First-principles data

ThNi2P2 (space group P4/nmm); PBEsol+DMFT at 600 K with a fixed double counting; minimum of the magnetic-ion character at the VBM and at the CBM (DMFT, 0 if gapless or if the gap is set by a wide band) 0.00 %